r2SCAN predicts that Fe₂KS₂ (I4/mmm) has a volume of the unit cell of 193.1 Å³ and a number of formula units Z of 2. r²SCAN+rVV10 gives MgCa₃Cl₈ (C2/m) a unit cell volume (Z = 2) of 628.3 Å³.